With PBEsol, we obtain for AgTi (P4/nmm) a cell volume (4 atoms) of 65.62 Å³ and a volume per atom of 16.40 Å³.

Calculations on AlCrN<sub>2</sub>Ti<sub>4</sub> (P-6m2) with r²SCAN yield a volume of the unit cell of 103.9 Å³ and a number of atoms in the cell of 8.

Calculations on wurtzite TeZn (P6<sub>3</sub>mc) with PET-MAD-S 1.6 (machine-learned potential) yield a cell volume V (Z = 2) of 114.1 Å³ and a volume per atom of 28.52 Å³.

Calculations on Ag<sub>2</sub>FeGeSe<sub>4</sub> (Pmn2<sub>1</sub>) with PBEsol (remark: not the ground state) yield a unit-cell volume (Z = 2) of 380.9 Å³.